Simulation summary

monoclinic Mo₃WPt₈ (space group C2/m, monoclinic)
functional: TM
N(E) within ~0.4 eV of E_F: 0.579 states/eV per atom

orthorhombic ScMnRh₆ (space group Pmmm, orthorhombic), neutral O interstitial, 32-site supercell
functional: PBEsol
N(E) within ~0.4 eV of E_F: 1.026 states/eV per atom
net μ_spin per cell: 0.000 Bohr magnetons
highest spin moment of any atom: 2.898 Bohr magnetons